At the r2SCAN level, Ta5Rh (Cmmm) shows a hyperbolic bandwidth of 0.00 eV and an interband ε_2 averaged over 800–2500 nm of 61.
According to r2SCAN, orthorhombic BaAg10Zn2 (Fmmm) has a hyperbolic bandwidth of 0.00 eV and an interband ε_2 averaged over 800–2500 nm of 53.
According to r2SCAN+rVV10, monoclinic MgIn2Bi2 (Cm) has a hyperbolic bandwidth of 0.00 eV and an interband ε_2 averaged over 800–2500 nm of 41.
At the r2SCAN level, hexagonal Y3Mg3PdAg2 (P-62m) shows a hyperbolic bandwidth of 0.00 eV and an interband ε_2 averaged over 800–2500 nm of 36.
According to r2SCAN, CuAl2-type Ta2Ni (I4/mcm) has a hyperbolic bandwidth of 0.00 eV and an interband ε_2 averaged over 800–2500 nm of 49.
At the r2SCAN level, trigonal NiPd2Sb6 (P-31m) shows a hyperbolic bandwidth of 0.00 eV and an interband ε_2 averaged over 800–2500 nm of 53.
At the r2SCAN level, trigonal Mg2HfPt3 (P-3m1) shows a hyperbolic bandwidth of 0.00 eV and an interband ε_2 averaged over 800–2500 nm of 36.
At the r2SCAN level, tetragonal TaNi3Zn2 (P4/mmm) shows a hyperbolic bandwidth of 0.00 eV and an interband ε_2 averaged over 800–2500 nm of 39.
According to r2SCAN, SrPdP2 (Cmcm) has a hyperbolic bandwidth of 0.00 eV and an interband ε_2 averaged over 800–2500 nm of 29.
At the r2SCAN level, orthorhombic CaCuAl (Pnma) shows a hyperbolic bandwidth of 0.00 eV and an interband ε_2 averaged over 800–2500 nm of 40.
According to r2SCAN, orthorhombic Ca4IrGa3 (Pmm2) has a hyperbolic bandwidth of 0.00 eV and an interband ε_2 averaged over 800–2500 nm of 27.
At the r2SCAN level, tetragonal Y2Pt4In3Sn (P-4m2) shows a hyperbolic bandwidth of 0.00 eV and an interband ε_2 averaged over 800–2500 nm of 39.
At the r2SCAN level, monoclinic Y2PdAu (P21/m) shows a hyperbolic bandwidth of 0.00 eV and an interband ε_2 averaged over 800–2500 nm of 37.
At the r2SCAN level, orthorhombic Y2PdAg3 (Pmm2) shows a hyperbolic bandwidth of 0.00 eV and an interband ε_2 averaged over 800–2500 nm of 35.
At the r2SCAN level, Mg2Hf2Pt3 (R-3m) shows a hyperbolic bandwidth of 0.00 eV and an interband ε_2 averaged over 800–2500 nm of 32.
At the r2SCAN level, hexagonal LaMgZn (P-6m2) shows a hyperbolic bandwidth of 0.00 eV and an interband ε_2 averaged over 800–2500 nm of 47.
At the r2SCAN level, monoclinic SrCu3Si2 (C2/m) shows a hyperbolic bandwidth of 0.00 eV and an interband ε_2 averaged over 800–2500 nm of 27.
According to r2SCAN, monoclinic Y2RhGe (P21/m) has a hyperbolic bandwidth of 0.00 eV and an interband ε_2 averaged over 800–2500 nm of 34.
At the r2SCAN level, orthorhombic V4P2N (Pbam) shows a hyperbolic bandwidth of 0.00 eV and an interband ε_2 averaged over 800–2500 nm of 48.
According to r2SCAN, tetragonal Ti2V2Pd (I4/mmm) has a hyperbolic bandwidth of 0.00 eV and an interband ε_2 averaged over 800–2500 nm of 58.
According to r2SCAN, monoclinic YPtAl11 (C2/m) has a hyperbolic bandwidth of 0.00 eV and an interband ε_2 averaged over 800–2500 nm of 88.
At the r2SCAN level, AgAu2Zn5 (I4/mmm) shows a hyperbolic bandwidth of 0.00 eV and an interband ε_2 averaged over 800–2500 nm of 36.
At the r2SCAN level, orthorhombic Hf2ZrIr2CuAl3 (Amm2) shows a hyperbolic bandwidth of 0.41 eV and an interband ε_2 averaged over 800–2500 nm of 32.
According to r2SCAN+rVV10, orthorhombic mercurous hydride (Fddd) has a hyperbolic bandwidth of 1.65 eV and an interband ε_2 averaged over 800–2500 nm of 7.1.
According to r2SCAN, tetragonal Sc4Cu3Ag (P4/mmm) has a hyperbolic bandwidth of 0.00 eV and an interband ε_2 averaged over 800–2500 nm of 21.
According to r2SCAN, hexagonal YAuIn (P63/mmc) has a hyperbolic bandwidth of 0.00 eV and an interband ε_2 averaged over 800–2500 nm of 22.
According to r2SCAN, MgZn2-type KPb2 has a hyperbolic bandwidth of 0.00 eV and an interband ε_2 averaged over 800–2500 nm of 41.
At the r2SCAN+rVV10 level, tetragonal NaTeI4 (I-4m2) shows a hyperbolic bandwidth of 2.36 eV and an interband ε_2 averaged over 800–2500 nm of 3.8.
At the r2SCAN level, monoclinic Mg3In8 (C2/m) shows a hyperbolic bandwidth of 0.00 eV and an interband ε_2 averaged over 800–2500 nm of 88.
According to r2SCAN, tetragonal HoCo2Si2 (I4/mmm) has a hyperbolic bandwidth of 0.00 eV and an interband ε_2 averaged over 800–2500 nm of 32.
At the r2SCAN+rVV10 level, orthorhombic La2YSe4 (Cmcm) shows a hyperbolic bandwidth of 0.25 eV and an interband ε_2 averaged over 800–2500 nm of 4.8.
According to r2SCAN, tetragonal BaMg2Ga (P4/nmm) has a hyperbolic bandwidth of 0.00 eV and an interband ε_2 averaged over 800–2500 nm of 32.